At the hybrid DFT (HSE06) level, a complex of F replacing O and Sc replacing Hf in ferroelectric orthorhombic hafnium dioxide (remark: the host may rearrange around Sc_Hf(+1)) shows a binding energy of the complex (energy cost of separating the pair) for Fermi level at the host's own trapped hole's level of 0.07 eV.

According to r²SCAN+SOC, SnGe8Pb3 (space group Pmm2) (remark: doubtful: it includes the strain energy of another functional's geometry) has a formation enthalpy of 0.2 eV atom⁻¹.